{"formula": "NiSnTeO6", "sg": "P-31c", "case": "(0001) slab, terminated by Sn over 3 O, from the bulk band edges", "xc": "HSE06", "conduction band minimum below the vacuum level [eV]": 4.65}
{"formula": "ordered ZnSe0.2S0.8", "sg": "I-4m2", "case": "(1110) slab, terminated by Zn5SeS4 over Zn5SeS4, from the bulk band edges", "xc": "HSE06", "conduction band minimum below the vacuum level [eV]": 3.53}
{"formula": "Rb2HfCl6", "sg": "R-3", "case": "(10-11) slab, 11.6 Å film", "xc": "N12-SX", "conduction band minimum below the vacuum level [eV]": 2.09}
{"formula": "SrMnSbF", "sg": "P4/nmm", "case": "(100) surface, ending in SrMnSbF over SrMnSbF, from the bulk band edges", "xc": "HSE06", "conduction band minimum below the vacuum level [eV]": 2.46}